Computed values

| Compound | Symmetry | System | Theory | Result |
|---|---|---|---|---|
| TaVO4 | I41md | - | r2SCAN+U | V/N 11 Å3/atom |
| bismuth oxide iodate | Pca2_1 | - | HSE06+D3 | computed minimum direct energy gap 3.95 eV |
| RbBiBr4 | C2/c | - | r2SCAN+rVV10 | m_e* (DOS) 7.4 m₀; CB effective density of states at room temperature 5e+20 cm^-3; energy offset of the second conduction band from the first 0.00 eV; effective mass of a hole (m*_h) 2.6 m₀; valence band DOS mass 4.4 m₀; valence band effective density of states N_v at room temperature 2.3e+20 cm^-3 |
| scandium sesquisulfide | C2/m | H interstitial defect | HSE06 | E(+1/0) - E_VBM 1.90 eV; E_CBM - E(+1/0) 0.01 eV |